Computed values

According to MACE-MPA-0 (machine-learned potential), CoNiSi (Amm2) has a unit cell volume of 200.6 Å³ and a number of atoms in the cell of 18.
According to DFT-r2SCAN, YMg3Rh (P21/m) has a unit cell volume (Z = 2) of 218.3 Å³ and a volume per atom of 21.83 Å³.
According to r2SCAN+rVV10, C₁₆H₁₈N₂O (P1̄) has a unit cell volume (74 atoms) of 663.8 Å³.
According to DFT-PBEsol, FeTe (Cmcm) has a unit cell volume of 133.8 Å³ and a number of atoms in the cell of 8.